First-principles data

According to r2SCAN, tetragonal WCrV [I4mm] has an enthalpy of formation of 0.0 eV per atom.

At the r2SCAN+D4 level, La2HPO2 [Cmcm] shows an enthalpy of formation of -2.5 eV per atom.

At the LAK level, KYbSiS4 [P21] shows an enthalpy of formation of -1.5 eV per atom.

At the r2SCAN level, cubic Al3CuNb2 [P4332] shows an enthalpy of formation of -0.5 eV per atom.

At the HSEsol level, triclinic TaGa4Zn8Sb3N16 [P1] shows an enthalpy of formation of -0.3 eV per atom.

At the PBEsol level, monoclinic AgNiO2 [P2/m] shows an enthalpy of formation of -0.6 eV per atom.

According to PET-OMat-S (machine-learned potential), Hf4Nb4MgIn [Cmmm] has an enthalpy of formation of -0.1 eV per atom.

At the r2SCAN+U level, orthorhombic VP2O7 [Fdd2] shows an enthalpy of formation of -2.4 eV per atom.

At the r2SCAN level, hexagonal SnAu6Ag [P-6m2] shows an enthalpy of formation of 0.0 eV per atom.

According to optB88-vdW, trigonal AgLuTe2 [P-3m1] (remark: doubtful: it includes the strain energy of another functional's geometry) has an enthalpy of formation of -0.8 eV per atom.

At the r2SCAN level, tetragonal Ga2HfSc [P4/mmm] shows an enthalpy of formation of -0.5 eV per atom.

According to r2SCAN, orthorhombic CuPt6Mn5 [Immm] has an enthalpy of formation of -0.7 eV per atom.